Simulation summary

GGA-PBE run on NbZr2SiO8 (Cmmm, no. 65) finished: cell volume = 275.8 Å³, number of atoms in the cell = 24
r2SCAN+rVV10 run on TaTlCl6 (C2/c, no. 15) finished: volume of the unit cell = 826.2 Å³, number of formula units Z = 4, volume per atom = 25.82 Å³
GGA-PBEsol run on NiPdSi2 (Pmn21) finished: unit cell volume = 106.0 Å³, number of atoms in the cell = 8
GGA-PBEsol run on Y2N (R-3m, no. 166) finished: unit cell volume (hexagonal axes) = 182.6 Å³, number of atoms in the cell = 9, volume per atom = 20.29 Å³
r²SCAN run on Ir3Se8 (R-3, no. 148) finished: cell volume V (hexagonal axes) = 653.4 Å³, number of atoms in the cell = 33
rigid-ion Morse (force field) run on SnZrSr2O6 (P4/mcc, no. 124) finished: unit cell volume (20 atoms) = 275.2 Å³
r²SCAN run on In2Pt (Fm-3m, no. 225) (remark: doubtful: two programs disagree under PBEsol) finished: volume of the unit cell (Z = 4) = 263.2 Å³
SevenNet-l3i5 (machine-learned potential) run on InRuCaBaO6 (F-43m, no. 216) (remark: not the ground state) finished: conventional cell volume = 553.5 Å³, number of atoms in the cell = 40